First-principles data

Crystal	Symmetry	Case	Method	Mean U by linear response [eV]	Mean V to the ligands by linear response [eV]	D share of the valence-band top by PBEsol+U+V [%]
2H-BaCoO3	P6_3/mmc, hexagonal	element: Co	PBEsol+U+V	8.51	1.21	5